DFT results

- BaPbP2O7 (Pnma): r²SCAN field gradient Vzz (Ba) -4.17 ×10²¹ V/m², field gradient's asymmetry (Ba) 0.09, quadrupole coupling size (Ba) 23.8 MHz, highest NQR line (Ba) 11.9 MHz, field gradient Vzz (Pb) -9.33 ×10²¹ V/m², field gradient's asymmetry (Pb) 0.21
- Sr$_{2}$Rh$_{4}$GaAs$_{3}$ (P$\bar{4}$m2): r²SCAN field gradient Vzz (Sr) 1.21 ×10²¹ V/m², field gradient's asymmetry (Sr) 0.66, quadrupole coupling size (Sr) 8.95 MHz, highest NQR line (Sr) 1.44 MHz, field gradient Vzz (Ga) -3.71 ×10²¹ V/m², field gradient's asymmetry (Ga) 0.00
- NaAuBr4 (P21/c): r2SCAN+rVV10 field gradient Vzz (Na) 0.51 ×10²¹ V/m², field gradient's asymmetry (Na) 0.90, quadrupole coupling size (Na) 1.28 MHz, highest NQR line (Na) 0.722 MHz
- brianite (Na$_{2}$CaMg(PO$_{4}$)$_{2}$): r²SCAN field gradient Vzz (Ca) -1.91 ×10²¹ V/m², field gradient's asymmetry (Ca) 0.53, quadrupole coupling size (Ca) 1.88 MHz, highest NQR line (Ca) 0.392 MHz, field gradient Vzz (Mg) -0.78 ×10²¹ V/m², field gradient's asymmetry (Mg) 0.22
- V$_{3}$W (P4/mmm): r²SCAN field gradient Vzz (W) -3.84 ×10²¹ V/m², field gradient's asymmetry (W) 0.15
- YZn3 (Cmcm): r²SCAN field gradient Vzz (Y) 2.43 ×10²¹ V/m², field gradient's asymmetry (Y) 0.32
- Y$_{2}$PtSe (R$\bar{3}$m): r²SCAN field gradient Vzz (Y) -2.93 ×10²¹ V/m², field gradient's asymmetry (Y) 0.00, field gradient Vzz (Se) 0.95 ×10²¹ V/m², field gradient's asymmetry (Se) 0.00
- KHo(SO$_{4}$)$_{2}$·H$_{2}$O (P2$_{1}$/c): r²SCAN field gradient Vzz (K) -0.97 ×10²¹ V/m², field gradient's asymmetry (K) 0.92, quadrupole coupling size (K) 1.41 MHz, highest NQR line (K) 0.800 MHz
- kesterite-type copper cobalt tin selenide: r²SCAN field gradient Vzz (Se) 24.7 ×10²¹ V/m², field gradient's asymmetry (Se) 0.08
- NH4Fe(HCO2)Cl2 (C2/c): r2SCAN+U+rVV10 field gradient Vzz (Cl) -4.20 ×10²¹ V/m², field gradient's asymmetry (Cl) 0.17, quadrupole coupling size (Cl) 8.29 MHz, highest NQR line (Cl) 4.16 MHz
- Sr$_{2}$AlGe$_{3}$ (Fmmm): r²SCAN field gradient Vzz (Al) -0.83 ×10²¹ V/m², field gradient's asymmetry (Al) 0.60, quadrupole coupling size (Al) 2.93 MHz, highest NQR line (Al) 0.828 MHz
- LaZn$_{3}$Ge (Cmcm): r²SCAN field gradient Vzz (La) 5.64 ×10²¹ V/m², field gradient's asymmetry (La) 0.04, quadrupole coupling size (La) 28.1 MHz, highest NQR line (La) 6.02 MHz, field gradient Vzz (Ge) -2.02 ×10²¹ V/m², field gradient's asymmetry (Ge) 0.97
- SrZnGe (P6$_{3}$/mmc): r²SCAN field gradient Vzz (Sr) -0.97 ×10²¹ V/m², field gradient's asymmetry (Sr) 0.00, quadrupole coupling size (Sr) 7.17 MHz, highest NQR line (Sr) 1.20 MHz, field gradient Vzz (Zn) 11.2 ×10²¹ V/m², field gradient's asymmetry (Zn) 0.00
- silver(I) periodate (AgIO$_{4}$) (I4$_{1}$/a): r²SCAN field gradient Vzz (Ag) 0.111 ×10²¹ V/m², field gradient's asymmetry (Ag) 0.00, field gradient Vzz (I) 0.46 ×10²¹ V/m², field gradient's asymmetry (I) 0.00, quadrupole coupling size (I) 7.72 MHz, highest NQR line (I) 2.32 MHz
- indium(III) phosphite (In$_{2}$(HPO$_{3}$)$_{3}$) (P6$_{3}$/m): r²SCAN field gradient Vzz (In) 0.56 ×10²¹ V/m², field gradient's asymmetry (In) 0.00, quadrupole coupling size (In) 10.5 MHz, highest NQR line (In) 1.75 MHz, field gradient Vzz (H) 1.76 ×10²¹ V/m², field gradient's asymmetry (H) 0.01
- LaSc$_{5}$Zn$_{4}$ (P4/mmm): r²SCAN field gradient Vzz (La) -16.3 ×10²¹ V/m², field gradient's asymmetry (La) 0.00, quadrupole coupling size (La) 81.0 MHz, highest NQR line (La) 17.4 MHz
- Ba$_{3}$Ga$_{2}$Ge$_{2}$ (C2/m): r²SCAN field gradient Vzz (Ga) -2.73 ×10²¹ V/m², field gradient's asymmetry (Ga) 0.19, quadrupole coupling size (Ga) 11.3 MHz, highest NQR line (Ga) 5.68 MHz, field gradient Vzz (Ge) 10.7 ×10²¹ V/m², field gradient's asymmetry (Ge) 0.90
- Sc$_{3}$ZnAl$_{3}$ (Imm2): r²SCAN field gradient Vzz (Zn) 5.07 ×10²¹ V/m², field gradient's asymmetry (Zn) 0.09, quadrupole coupling size (Zn) 14.9 MHz, highest NQR line (Zn) 4.48 MHz
- La2PdGa4Al3 (P-4m2): r²SCAN field gradient Vzz (La) -3.04 ×10²¹ V/m², field gradient's asymmetry (La) 0.73, quadrupole coupling size (La) 15.2 MHz, highest NQR line (La) 3.06 MHz, field gradient Vzz (Pd) -1.63 ×10²¹ V/m², field gradient's asymmetry (Pd) 0.00
- Mn$_{2}$AuBr$_{8}$ (C2/m): r2SCAN+U+rVV10 field gradient Vzz (Mn) 4.73 ×10²¹ V/m², field gradient's asymmetry (Mn) 0.37, quadrupole coupling size (Mn) 37.8 MHz, highest NQR line (Mn) 11.0 MHz
- SrAu$_{4}$Sn (C2/m): r²SCAN field gradient Vzz (Sr) -4.96 ×10²¹ V/m², field gradient's asymmetry (Sr) 0.14, quadrupole coupling size (Sr) 36.6 MHz, highest NQR line (Sr) 6.09 MHz, field gradient Vzz (Sn) -6.21 ×10²¹ V/m², field gradient's asymmetry (Sn) 0.70
- Ba4Ga6O12S (I-43m): r²SCAN field gradient Vzz (Ba) -0.20 ×10²¹ V/m², field gradient's asymmetry (Ba) 0.00, quadrupole coupling size (Ba) 1.16 MHz, highest NQR line (Ba) 0.581 MHz, field gradient Vzz (Ga) 3.93 ×10²¹ V/m², field gradient's asymmetry (Ga) 0.00
- FeSeBr7 (Pc): r2SCAN+U+rVV10 field gradient Vzz (Fe) 1.23 ×10²¹ V/m², field gradient's asymmetry (Fe) 0.50, field gradient Vzz (Se) -17.9 ×10²¹ V/m², field gradient's asymmetry (Se) 0.25
- K2CuUCl8 (P2/m): r2SCAN+U field gradient Vzz (K) 1.13 ×10²¹ V/m², field gradient's asymmetry (K) 0.09, quadrupole coupling size (K) 1.65 MHz, highest NQR line (K) 0.824 MHz, field gradient Vzz (Cu) -4.93 ×10²¹ V/m², field gradient's asymmetry (Cu) 0.03
- CsSrCu$_{2}$Cl$_{6}$ (P$\bar{1}$): r2SCAN+U+rVV10 field gradient Vzz (Cs) 3.12 ×10²¹ V/m², field gradient's asymmetry (Cs) 0.89, quadrupole coupling size (Cs) 0.259 MHz, highest NQR line (Cs) 0.051 MHz, field gradient Vzz (Sr) -1.49 ×10²¹ V/m², field gradient's asymmetry (Sr) 0.56
- LaIrCuAl$_{5}$ (Imm2): r²SCAN field gradient Vzz (La) 14.1 ×10²¹ V/m², field gradient's asymmetry (La) 0.02, quadrupole coupling size (La) 70.1 MHz, highest NQR line (La) 15.0 MHz, field gradient Vzz (Cu) 1.09 ×10²¹ V/m², field gradient's asymmetry (Cu) 0.86
- C6H4N2O10Zn (C2/c): r2SCAN+rVV10 field gradient Vzz (Zn) -1.21 ×10²¹ V/m², field gradient's asymmetry (Zn) 0.23, quadrupole coupling size (Zn) 3.56 MHz, highest NQR line (Zn) 1.06 MHz, field gradient Vzz (N) -1.93 ×10²¹ V/m², field gradient's asymmetry (N) 0.64
- CrFe$_{11}$Si$_{4}$ (R$\bar{3}$m): r²SCAN field gradient Vzz (Cr) 1.32 ×10²¹ V/m², field gradient's asymmetry (Cr) 0.00, quadrupole coupling size (Cr) 4.79 MHz, highest NQR line (Cr) 2.39 MHz
- Y$_{2}$ScN$_{3}$ (P$\bar{3}$m1): r²SCAN field gradient Vzz (Y) -1.31 ×10²¹ V/m², field gradient's asymmetry (Y) 0.00, field gradient Vzz (Sc) 0.81 ×10²¹ V/m², field gradient's asymmetry (Sc) 0.00, quadrupole coupling size (Sc) 4.32 MHz, highest NQR line (Sc) 0.926 MHz
- Ca2Ag3Al5 (Ibam): r²SCAN field gradient Vzz (Ca) 1.38 ×10²¹ V/m², field gradient's asymmetry (Ca) 0.11, quadrupole coupling size (Ca) 1.36 MHz, highest NQR line (Ca) 0.291 MHz
- BiGa2Te4 (I4/m): r2SCAN+rVV10 field gradient Vzz (Bi) -56.1 ×10²¹ V/m², field gradient's asymmetry (Bi) 0.01, quadrupole coupling size (Bi) 572 MHz, highest NQR line (Bi) 95.4 MHz, field gradient Vzz (Ga) -0.76 ×10²¹ V/m², field gradient's asymmetry (Ga) 0.07
- Y$_{3}$TiO$_{5}$(OH)$_{3}$ (P2$_{1}$/m): r²SCAN field gradient Vzz (Ti) 2.87 ×10²¹ V/m², field gradient's asymmetry (Ti) 0.50, quadrupole coupling size (Ti) 17.2 MHz, highest NQR line (Ti) 3.58 MHz